Compound  Space group  Functional  Remark  Net moment [μB/formula unit]
CuNiO2  C2/m, #12  HSE06  -  0.00
KFeO2  Pna21  PBE  -  0.00
Ba2Cr2Ir4Ge3  Cmcm, #63  PBE  another spin order may be lower  5.04
NiVO(AsO4)  Pnma  r²SCAN+U  -  0.00
ScIrH3  Cmcm  r2SCAN  -  0.00
SrCaF4  P4/nmm, #129  r2SCAN  -  0.00
LaNi3Rh2  Cmmm, #65  r2SCAN  the magnetic order is undecided  0.00
BaMgSi  Pnma, #62  HSE06  -  0.00
PbMnOsO6  P-31c  r²SCAN+U  -  0.00
Fe2Te3  P-31c, #163  r2SCAN  another spin order may be lower  2.96
RuP4O11  P-1  r²SCAN+rVV10  -  0.00
MoB3  R-3m  r2SCAN  -  0.00